## LiO (space group Pnma, #62)
r2SCAN+rVV10 results
unit-cell volume (16 atoms): 127.3 Å³

## Rh3PrB2 (space group P6/mmm, #191)
DFT-r2SCAN results
unit cell volume: 81.24 Å³
number of atoms in the cell: 6

## WSr3Te5 (space group Pmmm, #47)
DFT-r2SCAN results
conventional cell volume: 304.7 Å³
number of formula units Z: 1

## GeSc2Sb2Te7 (space group P3m1, #156)
rVV10 results
volume of the unit cell: 378.8 Å³
number of formula units Z: 1

## Fe3Co2Pd5 (space group C2/m)
DFT-PBE results
volume of the conventional unit cell (20 atoms): 272.9 Å³
volume per atom: 13.64 Å³

## Al3Ru4B2 (space group P4/mmm, #123)
DFT-r2SCAN results
volume of the conventional unit cell (18 atoms): 210.6 Å³

## double perovskite AgK2SbCl6
DFT-r2SCAN results
unit cell volume (Z = 4): 1182 Å³
volume per atom: 29.56 Å³

## In2BiSbTe4 (space group P2/m)
r2SCAN+SOC results
cell volume: 259.4 Å³
number of atoms in the cell: 8

## Zn2Ni4ZrGe (space group P4/mmm, #123)
DFT-HSE06 results
conventional cell volume: 103.9 Å³
number of atoms in the cell: 8
volume per atom: 12.99 Å³

## RbBa2BiO5 (space group Immm)
MACE-MPA-0 (machine-learned potential) results
unit-cell volume: 361.5 Å³
number of atoms in the cell: 18

## GeSiO4 (space group C2221, #20)
DFT-PBEsol results
unit cell volume (24 atoms): 350.0 Å³

## TiNi14Sb (space group P4/mmm)
DFT-r2SCAN results
volume of the conventional unit cell: 180.3 Å³
number of atoms in the cell: 16

## Si7C (space group P-43m, #215)
DFT-HSE06 results
volume of the unit cell (8 atoms): 137.6 Å³

## MgLi2SiS4 (space group I-4, #82)
DFT-HSE06 results
unit cell volume (Z = 2): 323.4 Å³

## BeZnSeTe (space group P3m1, #156)
DFT-PBE results
volume of the conventional unit cell (Z = 1): 92.49 Å³
volume per atom: 23.12 Å³

## Bi2Sc2Ba2P (space group I4/mmm, #139)
r2SCAN+rVV10 results
unit cell volume: 447.3 Å³
number of atoms in the cell: 14